DFT results

lanthanum scandium borate (C2/c), (11-1) slab, 3 O termination above ScO, from the bulk band edges by HSE06 → surface ionization potential (IP) 7.77 eV
RbTaV2O8 (Pnma), (100) slab, O termination above 2 O, from the bulk band edges by r2SCAN → surface ionization potential (IP) 8.05 eV
MgZnMnF6 (P-31c), (10-11) slab, F termination above F, Mn and Zn, from the bulk band edges by HSE06 → surface ionization potential (IP) 7.56 eV
hexagonal zinc telluride (P6_3mc), (21-30) slab, ZnTe termination above ZnTe, from the bulk band edges by r2SCAN+rVV10 → surface ionization potential (IP) 5.30 eV; vs lab value: ZnTe (F-43m): surface ionisation energy 5.79 eV